First-principles data

Calculations on K2Fe(PO4)2 in P-3 with r2SCAN+U yield an EFG Vzz (P) of 1.27 ×10²¹ V/m² and an asymmetry parameter of the electric field gradient at P of 0.88. With PET-MAD-S 1.6 (machine-learned potential), we obtain for cubic Sr6AlInO2 in #225 (-0.75% (001) biaxial strain) an E_strained − E_unstrained of 0.762 meV atom⁻¹ and an average of the two in-plane principal stresses (tension taken as positive) of -0.589 GPa. Calculations on cubic Mn2RhSi in #216 with r²SCAN yield a reflectance at a wavelength of 450 nm of 48 %, a reflectance at a wavelength of 550 nm of 52 %, a reflectance at a wavelength of 633 nm of 49 % and a reflectance at a wavelength of 650 nm of 49 %. With r²SCAN, we obtain for YHfCo2Zn in Imm2 a shear modulus of 44.6 GPa, a Young's modulus E of 119 GPa, a Poisson's ratio (μ) of 0.33, a crystal density of 8.94 g/cm^3, a bulk modulus of 116 GPa and a universal elastic anisotropy index of 0.55. Calculations on orthorhombic Cu3TaTe2S2 in #35 with r²SCAN yield an electron effective mass for density of states calculations of 1.3 m_e, a Nc at 300 K of 3.7e+19 per cm³, an energy offset of the second conduction band from the first of 0.42 eV, a mh* of 0.58 m_e, a DOS effective mass m*_DOS (holes) of 0.63 m_e and a NV (300 K) of 1.2e+19 per cm³. With r2SCAN+SOC, we obtain for tetragonal MoRh4 in #139 (remark: doubtful) a density of electronic states g(E) within roughly 0.2 eV on either side of the Fermi level of 1.065 states/eV per atom. With r²SCAN, we obtain for La3Ge5 in P-62m a net spin moment of 0.0 Bohr magnetons per atom. With r²SCAN, we obtain for YRu2RhB2 in Cmmm an Y 4d electron count per atom (filled states) of 1.9, an Y 4d-band center vs. EF (occupied states) of -2.50 eV, a Ru 4d electron count per atom (filled states) of 7.3, a Ru 4d-band center vs. EF (occupied states) of -2.64 eV, a Rh 4d electron count per atom (filled states) of 8.2 and a Rh 4d-band center vs. EF (occupied states) of -3.01 eV. Calculations on p-type carriers in spinel cadmium indium sulfide with r2SCAN with spin–orbit coupling yield a Seebeck coefficient α for a doping density of 1e+18/cm³ at 300 K of 736 uV/K, a Seebeck coefficient α for a doping density of 1e+19/cm³ at 300 K of 537 uV/K, a Seebeck coefficient α for a doping density of 1e+20/cm³ at 300 K of 339 uV/K and a Seebeck coefficient α for a doping density of 1e+21/cm³ at 300 K of 146 uV/K. Calculations on triclinic MnV(PO4)2F2 in #2 with r2SCAN+U yield a specific isochoric heat capacity cv at T = 298 K of 0.697 J g⁻¹ K⁻¹. With r2SCAN+rVV10, we obtain for orthorhombic C5H9EuN2O8 in #20 an EFG Vzz (N) of -5.20 ×10²¹ V/m², an asymmetry parameter of the electric field gradient at N of 0.45, a N NQCC (absolute value) of 2.57 MHz and a position of the highest-frequency peak in the nitrogen NQR spectrum of 2.22 MHz. With r²SCAN, we obtain for trigonal Ba3Ga4O6(AsO4)2 in #150 a volume per atom of 14 Å³/atom.